formula & space group & functional & result \\
\hline
AlBaBO4 & Cm, #8 & r²SCAN & static permittivity 9.6 \\
Zn2TeO5 & C2/c, #15 & r²SCAN & energy of formation -1.37 eV per atom \\